First-principles data

CeGaBr (P-3m1) / r2SCAN+rVV10 / energy of formation -1.41 eV/atom